CaMg2Zn2Ga2 [R-3m] | r2SCAN | V/N: 20.0 Å^3/atom
SrSnO3 (strontium tin oxide) [Imma], +1.2% uniaxial strain along [010] | HSE06 | unit-cell edge length a: 5.705 Å | lattice parameter b: 8.147 Å | lattice parameter c: 5.738 Å | mass density: 6.335 g/cc | average nearest-neighbor distance: 2.147 Å | shortest Sn nearest-neighbour distance: 2.049 Å; vs lab value: unstrained SrSnO3 (orthorhombic, Pnma): density 6.56 g/cm³ (powder, X-ray density)
LaYCo2Sn2C [Cm] | r2SCAN (remark: metallic, and in good metals electrons carry most of the heat) | K/G: 2.33 | P-wave velocity V_P: 4.57 km/s | transverse speed of sound: 2.39 km/s | mean sound speed: 2.67 km/s | Debye temperature: 294 K | theoretical minimum κ_L: 0.71 W/(m·K)
ZnSnAs2 (zinc tin diarsenide) [P-4m2] | r2SCAN+rVV10 | formation energy: -0.25 eV atom⁻¹; vs lab value: ZnSnAs2 (I-42d): formation enthalpy -58.6 kJ/mol
SrGeSe2 [Pmc2_1] | r2SCAN+rVV10 and r2SCAN | electron Fröhlich coupling constant: 1.03 | electron-polaron binding energy E_b: 22 meV | hole Fröhlich coupling constant: 1.05 | hole polaron binding energy: 23 meV | mean polar LO phonon energy: 21 meV
N-terminated diamond(001) with a molybdenum disilicide overlayer | r2SCAN with HSE06 band edges (remark: this method failed its lab check) | n-type Schottky barrier: 3.24 eV | p-type Schottky barrier: 2.06 eV
Ga2Te3 (gallium sesquitelluride) [Cm] | r2SCAN+rVV10 | DOS-weighted average of E − E_F over occupied Te 5p states: -2.71 eV
W2Si3C5 [P3m1] | r2SCAN | density of states within about 0.2 eV of the Fermi energy: 0.335 states/eV per atom
PbHg2SSe2 [Cmc21] | HSE06 (remark: doubtful) | electron effective mass m*: 0.86 mₑ
Ca2AgZn7 [P-4m2] | r2SCAN | unscreened plasma frequency: 6.41 eV | Fermi velocity v_F (rms): 7.98 ×10⁵ m/s | ρ_0λ product: 10.3 ×10⁻¹⁶ Ω m² | min. plasma freq.: 5.62 eV | max. plasma freq.: 6.77 eV | ρ_0λ along the best axis: 9.03 ×10⁻¹⁶ Ω m²
cubic strontium titanate (100)/monoclinic zinc diarsenide (100) stack | r2SCAN+rVV10 | ideal work of separation: 0.63 J m⁻² | closest atomic contact across the interface: 2.01 Å | interface dipole: -0.42 eV
ordered CdTe0.5Se0.5 [I-42d], F atom occupying a Se lattice site (F_Se), in the growth that favours it most | r2SCAN+rVV10 with HSE06 band edges | formation energy ΔE_f with the Fermi level at the center of the bandgap: 0.90 eV
YBi2 [Pnma] | r2SCAN+rVV10 | imaginary part of the interband dielectric function at 0.5 eV: 47 | imaginary part of the interband dielectric function at 0.75 eV: 31 | imaginary part of the interband dielectric function at 1 eV: 30 | imaginary part of the interband dielectric function at 1.25 eV: 27 | imaginary part of the interband dielectric function at 1.5 eV: 25 | imaginary part of the interband dielectric function at 2 eV: 30
AlVO4 (aluminum orthovanadate) [P3_121], (01-12) surface plane, on: cation | r2SCAN+U (remark: with the H2O split) | E_ads (H2O, metal/metalloid ion site): -2.61 eV | E_ads(H2O) − E_ads(NH3) on a metal or metalloid ion: 0.04 eV
Y6GeTe3S2 [C2/m] | r2SCAN+rVV10 | elastic stiffness constant C44: 63.1 GPa | elastic stiffness constant C55: 63.3 GPa | elastic stiffness constant C66: 48.9 GPa | elastic stiffness constant C15: -24.0 GPa | elastic stiffness constant C25: 23.6 GPa | elastic stiffness constant C35: -0.1 GPa
PaNi2Ir3 [P6/mmm] | r2SCAN | net spin moment: 0.00 μ_B/atom
BaSr3Bi2O [I4mm] | r2SCAN + SOC (remark: The undoped crystal's own electrons and holes change the coefficient by 10 μV/K or more up to 10¹⁹ per cm³ at 900 K, and the second set's often at heavier doping and lower temperature too. Those values hang on the gap, and on giving electrons and holes the same relaxation time. r2SCAN usually makes a gap too narrow. HSE06 gives these bands a gap of 0.68 eV) | undoped Seebeck coefficient α at 300 K (scattering rate ∝ DOS): -265 μV/K | undoped Seebeck coefficient α at 600 K (scattering rate ∝ DOS): -151 μV/K | undoped Seebeck coefficient α at 900 K (scattering rate ∝ DOS): -105 μV/K
Sr2FeNbO6 (strontium iron niobate) [P2_1/c], at 300 K | r2SCAN+U | κ_L along a in a single 100 nm grain: 2.8 W/(m·K) | intragranular κ_lat along the b axis (grain size 100 nm): 3.0 W/(m·K) | phonon thermal conductivity in the c direction inside one 100 nm grain: 2.7 W/(m·K)
Ba2Ca3Sb3 [P6_3/mcm] | r2SCAN+rVV10 | formation energy: -1.15 eV atom⁻¹
ZnInAsSe [R3m] | HSE06 + SOC | intrinsic σ/τ along the a axis at 600 K: 0.00043 ×10¹⁸ per Ω m s | intrinsic σ/τ along the a axis at 900 K: 0.015 ×10¹⁸ per Ω m s | undoped conductivity σ along lattice vector c divided by scattering time τ at 600 K: 0.00030 ×10¹⁸ per Ω m s | undoped conductivity σ along lattice vector c divided by scattering time τ at 900 K: 0.011 ×10¹⁸ per Ω m s
Ba2LaMg9 [R-3m] | r2SCAN | elastic stiffness constant C11: 42.4 GPa | elastic stiffness constant C12: 21.8 GPa | elastic stiffness constant C13: 20.5 GPa | elastic stiffness constant C33: 51.7 GPa | elastic stiffness constant C44: 15.2 GPa | elastic stiffness constant C14: -1.0 GPa
BaDy2CuO5 [Pnma] | r2SCAN | m_e* (DOS): 12 mₑ | effective density of states at the conduction band edge at 300 K: 1e+21 per cm³ | energy separation to the next conduction band of the same spin: 0.00 eV | hole mass: 15 mₑ | hole density-of-states effective mass: 13 mₑ | effective density of states at the valence band edge at 300 K: 1.2e+21 per cm³
TiRhGe [Pnma] | r2SCAN | average interband contribution to Im(ε) in the 800–2500 nm range: 30
Cs3CoBr5 [I4/mcm] | r2SCAN+U+rVV10 and HSE06 | highest polar longitudinal optical phonon frequency: 256 1/cm